Simulation summary

We ran r2SCAN+rVV10 on monoclinic CuAl2Cl8 (P21/c) and found that its hole effective mass along the b axis is 5.0 m₀, its hole eff. mass (5° from [10−1]) is 25 m₀ and its hole effective mass at 22° from the a* axis is 42 m₀.
We ran r²SCAN on InBF4 (Pmn21) and found that its effective mass of holes in the c direction is 1.4 m₀, its m_h* (∥ a) is 2.3 m₀ and its hole effective mass along the b axis is 30 m₀.
When Ba2TaN3 (Cmce) is calculated with r²SCAN, the m_h* (∥ a) is 1.1 m₀, the effective mass of holes in the c direction is 2.8 m₀ and the hole effective mass along the b axis is 3.6 m₀.
When monoclinic K2NpPuTe4 (P2/m) is calculated with r2SCAN+rVV10, the hole effective mass along the b axis is 0.32 m₀, the hole effective mass at 2° from the a* axis is 13 m₀ and the hole eff. mass (2° from c) is 20 m₀.